Simulation summary

1. FrRbAu2 in Amm2: r2SCAN shifted to the HSE06 gap refractive index na at 589 nm 2.78, refractive index n along [010] at λ = 589 nm 2.62, nc(589 nm) 2.48